Simulation summary

Crystal; Space group; Method; Result
tetragonal Fe3Si; I-42m; r2SCAN meta-GGA; "unit cell volume 376.0 Å³; number of atoms in the cell 32; volume per atom 11.75 Å³"
hexagonal Hf2NS; P63/mmc; r2SCAN meta-GGA; unit cell volume (8 atoms) 114.9 Å³
monoclinic W3Si5Ge; C2; DFT (PBEsol); "unit-cell volume 245.1 Å³; number of formula units Z 2"
hexagonal BeLiP; P63mc; r2SCAN+rVV10; cell volume V (6 atoms) 71.64 Å³
SiGe7; P-43m; DFT (PBEsol); "unit cell volume 180.5 Å³; number of formula units Z 1"
orthorhombic Cd3BeTe2Se2; Cmm2; HSE06 hybrid DFT; "volume of the unit cell 455.6 Å³; number of atoms in the cell 16"
trigonal PdLiCsF6; P312; PBEsol+U; conventional cell volume (9 atoms) 155.9 Å³
monoclinic HgLi2Br4; Pc; DFT (PBEsol); conventional cell volume (14 atoms) 398.6 Å³
LaB6; Pm-3m; r2SCAN+rVV10; "unit cell volume 71.35 Å³; number of formula units Z 1; volume per atom 10.19 Å³"
cubic AuSr2As; Fm-3m; PBEsol+D3(BJ); "volume of the unit cell 403.7 Å³; number of formula units Z 4; volume per atom 25.23 Å³"
cubic RuLa2; Fm-3m; DFT (PBE); unit-cell volume (Z = 4) 350.9 Å³
orthorhombic Sn7Ti3O20; Cmmm; r2SCAN meta-GGA; "cell volume 695.4 Å³; number of atoms in the cell 60"
MgGeZn2O4; Pmm2; DFT-LDA; volume of the conventional unit cell (Z = 1) 103.2 Å³
hexagonal InN; P-6m2; AM05; unit cell volume (2 atoms) 25.97 Å³
monoclinic LuLaRb2Te4; P2/m; MS1; "unit cell volume 315.2 Å³; number of formula units Z 1"
tetragonal Ir2RuNb; P4/mmm; r2SCAN meta-GGA; unit-cell volume (Z = 1) 58.80 Å³
monoclinic In6SbAs4P; Cm; DFT (PBEsol); "unit cell volume (Z = 2) 688.5 Å³; volume per atom 28.69 Å³"
monoclinic Sn3Zn3Cu6Se4S8; Cm; r2SCAN meta-GGA; cell volume (Z = 2) 1001 Å³
CuAgB2S4; I-4; MACE-MPA-0 (machine-learned potential); "cell volume V (16 atoms) 244.9 Å³; volume per atom 15.31 Å³"
tetragonal In2SbAs; P-4m2; revPBE+D3(BJ); "conventional cell volume 125.8 Å³; number of formula units Z 1"
wurtzite AlN; P63mc; r2SCAN meta-GGA; "volume of the conventional unit cell 41.54 Å³; number of formula units Z 2; volume per atom 10.38 Å³"
monoclinic Al2Zn4Sc3; C2/m; r2SCAN+D3(BJ)-ATM; "unit cell volume (18 atoms) 311.7 Å³; volume per atom 17.32 Å³"
orthorhombic Au3Ta; Pmmn; DFT (PBEsol); unit cell volume (8 atoms) 135.2 Å³
monoclinic Sc4STe5; C2/m; DFT (PBEsol); "volume of the conventional unit cell 525.8 Å³; number of formula units Z 2; volume per atom 26.29 Å³"